Calculated properties

Q: What does SCAN+rVV10 give for the Al-Mo compound AlMo [I41/amd]?
A: The cell volume per atom is 15 A^3/atom.